DFT-r2SCAN gives NbNiRuIr intermetallic (Pmmm, no. 47) an EFG V$_{zz}$ (Nb) of 2.06 ×10²¹ V/m², an EFG asymmetry (Nb) of 0.81, an absolute value of the nuclear quadrupole coupling constant of niobium of 15.9 MHz, a highest ν$_{NQR}$(Nb) of 2.51 MHz, an EFG V$_{zz}$ (Ni) of -1.03 ×10²¹ V/m² and an EFG asymmetry (Ni) of 0.28.
r2SCAN+U gives Ce3HfO7 (Cmcm) an EFG V$_{zz}$ (Hf) of 29.3 ×10²¹ V/m², an EFG asymmetry (Hf) of 0.01, an absolute value of the nuclear quadrupole coupling constant of hafnium of 2388 MHz and a highest ν$_{NQR}$(Hf) of 512 MHz.